strontium tin selenide (Sr3SnSe4) (#123), positive charge carriers (holes); HSE06 + spin-orbit coupling; highest power factor over relaxation time (300 K): 8.7 ×10¹⁰ W/(m K² s); highest power factor over relaxation time (600 K): 16 ×10¹⁰ W/(m K² s)
Sr8P5F (I-4), electrons; HSE06 + spin-orbit coupling; highest power factor over relaxation time (300 K): 2.6 ×10¹⁰ W/(m K² s); highest power factor over relaxation time (600 K): 7.2 ×10¹⁰ W/(m K² s); highest power factor over relaxation time (900 K): 12 ×10¹⁰ W/(m K² s)
strontium tantalum oxide (Sr4Ta2O9) (#176), positive charge carriers (holes); r2SCAN + spin-orbit coupling (remark: The holes are so heavy that they may hop rather than move in bands, which the calculation assumes); highest power factor over relaxation time (300 K): 9.1 ×10¹⁰ W/(m K² s); highest power factor over relaxation time (600 K): 8.3 ×10¹⁰ W/(m K² s); highest power factor over relaxation time (900 K): 8.1 ×10¹⁰ W/(m K² s)
Ba2InSbO6 (#225), conduction-band electrons; r2SCAN + spin-orbit coupling; highest power factor over relaxation time (300 K): 1.9 ×10¹⁰ W/(m K² s); highest power factor over relaxation time (600 K): 5.3 ×10¹⁰ W/(m K² s); highest power factor over relaxation time (900 K): 9.5 ×10¹⁰ W/(m K² s)
K2NaBP2 (#12), conduction-band electrons; HSE06 + spin-orbit coupling; highest power factor over relaxation time (300 K): 13 ×10¹⁰ W/(m K² s); highest power factor over relaxation time (600 K): 24 ×10¹⁰ W/(m K² s); highest power factor over relaxation time (900 K): 29 ×10¹⁰ W/(m K² s)
silver cadmium gallium telluride (AgCdGaTe3) (#8), conduction-band electrons; r2SCAN + spin-orbit coupling (remark: The undoped crystal's own electrons and holes change the coefficient by 10 μV/K or more up to 10¹⁸ per cm³ at 600 K and up to 10¹⁹ at 900 K, and the second set's often at heavier doping and lower temperature too. Those values hang on the gap, and on giving electrons and holes the same relaxation time. r2SCAN usually makes a gap too narrow. HSE06 gives these bands a gap of 0.61 eV); highest power factor over relaxation time (300 K): 6.4 ×10¹⁰ W/(m K² s); highest power factor over relaxation time (600 K): 19 ×10¹⁰ W/(m K² s); highest power factor over relaxation time (900 K): 33 ×10¹⁰ W/(m K² s)
pyrargyrite Ag3SbS3 (#161), conduction-band electrons; HSE06 + spin-orbit coupling; highest power factor over relaxation time (with a coefficient of at least 100 microvolt per K, 300 K): 11 ×10¹⁰ W/(m K² s)
tetragonal BiOI, conduction-band electrons; HSE06 + spin-orbit coupling; highest power factor over relaxation time (300 K): 6.0 ×10¹⁰ W/(m K² s); highest power factor over relaxation time (600 K): 11 ×10¹⁰ W/(m K² s); highest power factor over relaxation time (900 K): 19 ×10¹⁰ W/(m K² s)
Rb2Sn2O3 (R-3m), holes; r2SCAN + spin-orbit coupling; highest power factor over relaxation time (300 K): 2.0 ×10¹⁰ W/(m K² s); highest power factor over relaxation time (600 K): 5.4 ×10¹⁰ W/(m K² s); highest power factor over relaxation time (900 K): 9.6 ×10¹⁰ W/(m K² s)
lutetium niobium oxide (LuNbO4) (#13), conduction-band electrons; HSE06 + spin-orbit coupling; highest power factor over relaxation time (300 K): 12 ×10¹⁰ W/(m K² s); highest power factor over relaxation time (600 K): 21 ×10¹⁰ W/(m K² s); highest power factor over relaxation time (900 K): 25 ×10¹⁰ W/(m K² s)
Sr2SiSe2S2 (#11), conduction-band electrons; r2SCAN + spin-orbit coupling; highest power factor over relaxation time (300 K): 5.4 ×10¹⁰ W/(m K² s); highest power factor over relaxation time (600 K): 18 ×10¹⁰ W/(m K² s); highest power factor over relaxation time (900 K): 35 ×10¹⁰ W/(m K² s)
DyBi2O4Cl (#123), positive charge carriers (holes); r2SCAN + spin-orbit coupling; highest power factor over relaxation time (with a coefficient of at least 100 microvolt per K, 300 K): 11 ×10¹⁰ W/(m K² s)
LaBiO2Te (#107), positive charge carriers (holes); HSE06 + spin-orbit coupling; highest power factor over relaxation time (300 K): 43 ×10¹⁰ W/(m K² s); highest power factor over relaxation time (600 K): 88 ×10¹⁰ W/(m K² s); highest power factor over relaxation time (900 K): 120 ×10¹⁰ W/(m K² s)
PrAgPb (P63mc), holes; r2SCAN + spin-orbit coupling (remark: The undoped crystal's own electrons and holes change the coefficient by 10 μV/K or more up to 10²⁰ per cm³ at 300 K, up to 10²⁰ at 600 K and up to 10²⁰ at 900 K, and the second set's often at heavier doping and lower temperature too. Those values, of which some even have their sign reversed, hang on the overlap, and on giving electrons and holes the same relaxation time. r2SCAN can close a real gap. In the DFT code and without spin-orbit coupling, HSE06 gives these bands no gap); highest power factor over relaxation time (300 K): 0.91 ×10¹⁰ W/(m K² s); highest power factor over relaxation time (600 K): 4.3 ×10¹⁰ W/(m K² s); highest power factor over relaxation time (900 K): 7.7 ×10¹⁰ W/(m K² s)
ordered In2Se0.5S2.5 (#59), positive charge carriers (holes); HSE06 + spin-orbit coupling; highest power factor over relaxation time (300 K): 8.1 ×10¹⁰ W/(m K² s); highest power factor over relaxation time (600 K): 19 ×10¹⁰ W/(m K² s); highest power factor over relaxation time (900 K): 28 ×10¹⁰ W/(m K² s)
cubic BaTiO3 (Pm-3m), holes; r2SCAN + spin-orbit coupling; highest power factor over relaxation time (300 K): 39 ×10¹⁰ W/(m K² s); highest power factor over relaxation time (600 K): 76 ×10¹⁰ W/(m K² s); highest power factor over relaxation time (900 K): 100 ×10¹⁰ W/(m K² s)
CdGaSbTe (#160), conduction-band electrons; HSE06 + spin-orbit coupling; highest power factor over relaxation time (300 K): 1.6 ×10¹⁰ W/(m K² s); highest power factor over relaxation time (600 K): 5.9 ×10¹⁰ W/(m K² s); highest power factor over relaxation time (900 K): 13 ×10¹⁰ W/(m K² s)
bismuth magnesium tin oxide (Bi2MgSnO6) (#146), conduction-band electrons; HSE06 + spin-orbit coupling; highest power factor over relaxation time (300 K): 10 ×10¹⁰ W/(m K² s); highest power factor over relaxation time (600 K): 24 ×10¹⁰ W/(m K² s); highest power factor over relaxation time (900 K): 33 ×10¹⁰ W/(m K² s)
Ag5BiSe4 (Immm), electrons; HSE06 + spin-orbit coupling; highest power factor over relaxation time (with a coefficient of at least 100 microvolt per K, 300 K): 8.4 ×10¹⁰ W/(m K² s); highest power factor over relaxation time (with a coefficient of at least 100 microvolt per K, 600 K): 22 ×10¹⁰ W/(m K² s)
CuGa2AsS2 (#119), positive charge carriers (holes); HSE06 + spin-orbit coupling; highest power factor over relaxation time (300 K): 13 ×10¹⁰ W/(m K² s); highest power factor over relaxation time (600 K): 37 ×10¹⁰ W/(m K² s); highest power factor over relaxation time (900 K): 59 ×10¹⁰ W/(m K² s)
InSbSe4 (P2/m), electrons; HSE06 + spin-orbit coupling; highest power factor over relaxation time (300 K): 4.8 ×10¹⁰ W/(m K² s); highest power factor over relaxation time (600 K): 11 ×10¹⁰ W/(m K² s); highest power factor over relaxation time (900 K): 21 ×10¹⁰ W/(m K² s)
ZnIn4P4S (#160), positive charge carriers (holes); HSE06 + spin-orbit coupling; highest power factor over relaxation time (300 K): 5.2 ×10¹⁰ W/(m K² s); highest power factor over relaxation time (600 K): 12 ×10¹⁰ W/(m K² s); highest power factor over relaxation time (900 K): 20 ×10¹⁰ W/(m K² s)
Cu2ZnSnS4 (P-42m), holes; HSE06 + spin-orbit coupling; highest power factor over relaxation time (300 K): 15 ×10¹⁰ W/(m K² s); highest power factor over relaxation time (600 K): 45 ×10¹⁰ W/(m K² s); highest power factor over relaxation time (900 K): 79 ×10¹⁰ W/(m K² s)
Ag3Sn2Si3P6 (#217), positive charge carriers (holes); r2SCAN + spin-orbit coupling (remark: The undoped crystal's own electrons and holes change the coefficient by 10 μV/K or more up to 10¹⁸ per cm³ at 300 K, up to 10¹⁹ at 600 K and up to 10²⁰ at 900 K, and the second set's often at heavier doping and lower temperature too. Those values, of which some even have their sign reversed, hang on the gap, and on giving electrons and holes the same relaxation time. r2SCAN usually makes a gap too narrow. HSE06 gives these bands a gap of 0.49 eV); highest power factor over relaxation time (300 K): 32 ×10¹⁰ W/(m K² s); highest power factor over relaxation time (600 K): 43 ×10¹⁰ W/(m K² s); highest power factor over relaxation time (900 K): 42 ×10¹⁰ W/(m K² s)